DFT results

Sb4TeSe3I4 (space group P3m1) by DFT (LDA) -> electron effective mass 0.53 m₀